Calculations on Ni5Al4Sn [P4/mmm] with PBEsol yield a calculated Eg of 0.00 eV.
With HSE06@PBE, we obtain for gallium monophosphide (under biaxial strain of +1.6% in the (001) plane) a calculated Eg of 1.96 eV. In experiments on unstrained GaP (sphalerite, F-43m), the band gap is 2.24 eV (298 K).
With HSE06, we obtain for alpha-gadolinium(III) sulfide a calculated Eg of 1.52 eV. When Gd2S3 (phase not stated) is measured, the band gap is 2.55 eV.
Calculations on YbMgSc4O8 [F-43m, cubic] with PBE yield a calculated Eg of 0.07 eV.